DFT-r2SCAN run on L10 NiCu, (101) surface plane finished: work function φ = 4.93 eV
DFT-r2SCAN run on La2PdAu3Ge4 (P4mm), (112) surface plane, a half-occupied layer of Au termination above PdGe finished: work function φ = 4.12 eV
DFT-r2SCAN run on PrNi4Cd (F-43m), (100) surface, ending in Cd over 2 Ni finished: work function φ = 4.23 eV
DFT-r2SCAN run on Ca7In3O2 (Cmmm), (010) surface, ending in Ca over In finished: work function φ = 2.80 eV
r2SCAN+rVV10 run on Bi3O2Se3 (I4/mmm), (100) surface plane, Bi3O2Se3 termination above Bi3O2Se3 finished: work function φ = 4.45 eV
r2SCAN+rVV10 run on CuSn2Sb3 (Cc), (110) surface plane, a half-occupied layer of Sb termination above Cu finished: work function φ = 4.66 eV
DFT-r2SCAN run on Hf3NbO (Pm-3m), (110) surface, ending in half a plane of Hf over HfNbO finished: work function φ = 3.22 eV
DFT-r2SCAN run on Zr2Pt2GaBi (I-42d), (001) surface plane, Zr2GaBi termination above 2 Pt finished: work function φ = 3.53 eV
r2SCAN+rVV10 run on Zr5Sn3B (P63/mcm), (0001) surface finished: work function φ = 3.41 eV
r2SCAN+rVV10 run on Th3Au (Cmcm), (041) surface plane finished: work function φ = 3.31 eV
DFT-r2SCAN run on Ca8Mg2In (Imm2), (010) surface plane, 8.8 Å thick layer finished: work function φ = 2.87 eV
DFT-r2SCAN run on LaCoGe2, film with its surfaces parallel to the (001) planes, ca. 8 Å thick, outermost cobalt exchanged for copper finished: work function φ = 3.77 eV